According to LAK, L12 ZrAl₃ (remark: doubtful: it includes the strain energy of another functional's geometry) has an energy of mixing from Zr and Al in the Fm-3m structure of -528.6 meV/atom.